Simulation summary

DFT-r2SCAN gives tetragonal Ba₂LaCu₂TaO₈ in P4/mmm a largest site-resolved magnetic moment of 0.51 μB, a magnetisation μ_0M of 0.00 T and an energy advantage of parallel spin alignment over the best alternative arrangement of -74 meV per magnetic atom.

r2SCAN+rVV10 gives ZrCoNi2P in Pmma (remark: the magnetic order is undecided) a largest site-resolved magnetic moment of 2.01 μB, a magnetisation μ_0M of 0.00 T, an absolute value of the spin polarization at E_F of 0.00 % and an energy advantage of parallel spin alignment over the best alternative arrangement of -1 meV per magnetic atom.

r2SCAN+rVV10 gives orthorhombic cadmium manganese telluride (Cd₃MnTe₄) in Pmm2 a largest site-resolved magnetic moment of 4.36 μB, a magnetisation μ_0M of 0.00 T and an energy advantage of parallel spin alignment over the best alternative arrangement of -29 meV per magnetic atom.

r2SCAN+U+rVV10 gives orthorhombic MnRhO₂(SeO₃) in P2₁2₁2₁ (remark: the magnetic order is undecided) a largest site-resolved magnetic moment of 3.38 μB, a magnetisation μ_0M of 0.52 T and an energy advantage of parallel spin alignment over the best alternative arrangement of 0.0 meV per magnetic atom.

r2SCAN+rVV10 predicts that trigonal iron gallium fluoride (FeGa₂F₉) in P3̄c1 has a largest site-resolved magnetic moment of 4.05 μB, a magnetisation μ_0M of 0.00 T and an energy advantage of parallel spin alignment over the best alternative arrangement of -2 meV per magnetic atom.

DFT-r2SCAN gives LiCa7Mg16F48 in P2 (remark: the magnetic order is undecided) a largest site-resolved magnetic moment of 0.47 μB, a magnetisation μ_0M of 0.01 T and an energy advantage of parallel spin alignment over the best alternative arrangement of 0.0 meV per magnetic atom.

DFT-r2SCAN gives rhombohedral strontium copper oxide (Sr₄CuO₅) in R3̄m (remark: the magnetic order is undecided) a largest site-resolved magnetic moment of 0.50 μB, a magnetisation μ_0M of 0.00 T and an energy advantage of parallel spin alignment over the best alternative arrangement of 0.0 meV per magnetic atom.

r2SCAN+rVV10 predicts that hexagonal calcium chromium antimonide (CaCrSb) in P6̄2m has a largest site-resolved magnetic moment of 3.95 μB, a magnetisation μ_0M of 0.00 T and an energy advantage of parallel spin alignment over the best alternative arrangement of -189 meV per magnetic atom.

r2SCAN+rVV10 gives cubic titanium tin antimonide (TiSn₃Sb₅) in P4̄3n a largest site-resolved magnetic moment of 0.99 μB, a magnetisation μ_0M of 0.00 T, an absolute value of the spin polarization at E_F of 0.00 % and an energy advantage of parallel spin alignment over the best alternative arrangement of -27 meV per magnetic atom.

DFT-PBEsol gives cubic intermetallic ZrTiMn₄ in F4̄3m a largest site-resolved magnetic moment of 0.68 μB, a magnetisation μ_0M of 0.36 T, an absolute value of the spin polarization at E_F of 27 % and an energy advantage of parallel spin alignment over the best alternative arrangement of 15 meV per magnetic atom.

r2SCAN+rVV10 gives monoclinic CoSbTe in P2/m a largest site-resolved magnetic moment of 0.53 μB, a magnetisation μ_0M of 0.04 T, an absolute value of the spin polarization at E_F of 48 % and an energy advantage of parallel spin alignment over the best alternative arrangement of 9 meV per magnetic atom.

DFT-r2SCAN predicts that rhombohedral magnesium iron oxide (MgFe₂O₄) in R3̄m has a largest site-resolved magnetic moment of 3.52 μB, a magnetisation μ_0M of 0.00 T and an energy advantage of parallel spin alignment over the best alternative arrangement of -266 meV per magnetic atom. Measurements on MgFe2O4 (spinel, Fd-3m) find an ordered moment of 3.89 μB (for Fe, Fe3+ on tetrahedral A site, 14 mol% Mg on A sites, neutron diffraction) and a saturation magnetisation of 0.14 T.

DFT-r2SCAN gives tetragonal barium manganese selenide (BaMn₃Se₄) in I4̄2m a largest site-resolved magnetic moment of 4.29 μB, a magnetisation μ_0M of 0.00 T and an energy advantage of parallel spin alignment over the best alternative arrangement of -73.6 meV per magnetic atom.

DFT-r2SCAN gives FeNi4Zn3 in P4/mmm (remark: the magnetic order is undecided) a largest site-resolved magnetic moment of 3.13 μB, a magnetisation μ_0M of 0.00 T, an absolute value of the spin polarization at E_F of 0.00 % and an energy advantage of parallel spin alignment over the best alternative arrangement of -2 meV per magnetic atom.

DFT-r2SCAN gives rhombohedral Co₄Si₃B in R3 (remark: the magnetic order is undecided) a largest site-resolved magnetic moment of 0.59 μB, a magnetisation μ_0M of 0.00 T, an absolute value of the spin polarization at E_F of 0.00 % and an energy advantage of parallel spin alignment over the best alternative arrangement of -4 meV per magnetic atom.

r2SCAN+rVV10 predicts that TaCo3CuAs4 in Pm has a largest site-resolved magnetic moment of 0.92 μB, a magnetisation μ_0M of 0.00 T, an absolute value of the spin polarization at E_F of 0.00 % and an energy advantage of parallel spin alignment over the best alternative arrangement of -13 meV per magnetic atom.